According to r2SCAN+rVV10, amorphous Al77Y12K11 oxide (remark: a learned potential made the glass; this method failed its lab check; its conductivities tend to be low) has an Allen–Feldman κ at 100 K of 0.456 W/(m K), an Allen–Feldman κ at 150 K of 0.679 W/(m K), an Allen–Feldman κ at 200 K of 0.844 W/(m K), an Allen–Feldman κ at 250 K of 0.965 W/(m K), an Allen–Feldman κ at 400 K of 1.17 W/(m K) and an Allen–Feldman κ at 500 K of 1.24 W/(m K). According to r2SCAN+rVV10, amorphous Si66Al12P12Y10 oxide (remark: a learned potential made the glass; this method failed its lab check; its conductivities tend to be low) has an Allen–Feldman κ at 600 K of 0.984 W/(m K). At the r2SCAN+rVV10 level, amorphous Si–La–Zr–O–N (19.7 at.% Si, 12.2 at.% La, 7.5 at.% Zr, 37 at.% O and 23.7 at.% N) (remark: a learned potential made the glass; this method failed its lab check; its conductivities tend to be low) shows an Allen–Feldman κ at 100 K of 0.343 W/(m K), an Allen–Feldman κ at 150 K of 0.473 W/(m K), an Allen–Feldman κ at 200 K of 0.568 W/(m K), an Allen–Feldman κ at 250 K of 0.636 W/(m K), an Allen–Feldman κ at 400 K of 0.754 W/(m K) and an Allen–Feldman κ at 500 K of 0.794 W/(m K). At the r2SCAN+rVV10 level, amorphous Si64B18H13C5 at 2.414 g/cm³ (remark: a learned potential made the glass; this method failed its lab check; its conductivities tend to be low) shows an Allen–Feldman κ at 600 K of 0.782 W/(m K).